First-principles data

r2SCAN+rVV10 predicts that NbS₃-I [No. 2] (T = 300 K) has a lattice thermal conductivity κL of 13 W m-1 K-1, an isotopically pure κph of 13 W m-1 K-1, a κ_lat (grain size 100 nm) of 7.2 W m-1 K-1, a thermal diffusivity of the lattice of 6.8 mm²/s, a volumetric heat capacity at constant volume of 1.85 MJ/(m³ K) and a specific-heat-weighted anharmonic phonon linewidth in percent of frequency of 0.79.
r2SCAN+rVV10 gives ZrSeS [No. 156] (T = 600 K) a median phonon group velocity (heat-carrying modes, minimum-κ direction) of 1.7 km/s and a κ-weighted median phonon lifetime for transport along the least conductive direction of 36 ps.
PBEsol predicts that BaCsP [No. 129] (remark: doubtful) has an average high-frequency dielectric constant of 6.965 and a n_avg (long-wavelength limit, mean over directions) of 2.639.
r2SCAN+rVV10 with HSE06 band edges predicts that Se on Mo's site in 3R-MoSe2 [R3m] has a (+/0) level relative to the valence band maximum of 0.03 eV, a (+/0) level's depth below the conduction band minimum of 1.38 eV, a (0/-) level relative to the valence band maximum of 0.65 eV, a (0/-) level's depth below the conduction band minimum of 0.76 eV, a (-/2-) level relative to the valence band maximum of 1.17 eV and a (-/2-) level's depth below the conduction band minimum of 0.24 eV.
r2SCAN+rVV10 predicts that OsBr6Cl2 [P21/c] has an energy above the hull (EAH) of 27 meV/atom, an atomization energy per atom of 2.47 eV per atom, a calculated density of 4.77 g/cm³ and a formation energy with SOC of -0.240 eV per atom.
r2SCAN gives Be₄NbSc₃Si₄ (0001) [No. 164] a surface energy per unit area of 2.03 J m-2.
r2SCAN predicts that Al₂Ga₂Ca₂Ba [No. 166] has an average Bader charge of Ba of 1.18 e, an average Bader charge of Ca of 1.24 e, an average Bader charge of Ga of -2.04 e and an average Bader charge of Al of 0.21 e.
HSE06 with spin–orbit coupling gives negative charge carriers (e⁻) in TiZr₃Ba₄O₁₂ [No. 123] an absolute Seebeck coefficient S(T = 900 K) at doping level N = 1e+18 cm⁻³ of -567 uV/K, an absolute Seebeck coefficient S(T = 900 K) at doping level N = 1e+19 cm⁻³ of -368 uV/K and an absolute Seebeck coefficient S(T = 900 K) at doping level N = 1e+20 cm⁻³ of -172 uV/K.
PBEsol predicts that a (110) film of MgSbSe2Br (about 11 Å thick (on the ordered crystal's own axes), with I for the outermost Br) has an average nearest-neighbor distance ⟨dNN⟩ of 2.608 Å, a thickness t measured between outermost atomic centres of 10.62 Å and a minimum distance d_min from a substitution site to any atom in the rest of the slab of 2.757 Å.
r2SCAN gives the V(2p) photoemission peak of V₃B₄ [No. 71] (reference: vanadium, in space group 229) an EB referred to the Fermi level of 513.04 eV, a XPS chemical shift of 0.94 eV, a core-level shift in the initial-state approximation of 0.87 eV and a final-state relaxation component of ΔBE of 0.07 eV.
PET-MAD-S 1.6 (machine-learned potential) gives CaGeTeSe [No. 10] a Debye characteristic temperature from elastic data of 283.1 K.
r2SCAN+rVV10 predicts that BaAgSb [P-6m2] has a calculated density of 6.46 g/cm³, a formation energy ΔEcp relative to the most competing phases of 33 meV/atom and an atomization energy per atom of 3.62 eV per atom.